Simulation summary

orthorhombic SrRhZn<sub>4</sub> (Pmma); DFT-r2SCAN; σ<sub>abs</sub>/V for a small spherical nanoparticle in water at λ = 400–700 nm 24 μm²/μm³; σ<sub>abs</sub>/V for a small spherical nanoparticle in water at λ = 700–1350 nm 4.8 μm²/μm³
K3Sc2US6 (C2/m); DFT-r2SCAN; E above hull 14 meV atom⁻¹; cohesion energy 4.76 eV atom⁻¹; crystal density 3.59 g/cc; energy of formation including the spin-orbit interaction -1.937 eV atom⁻¹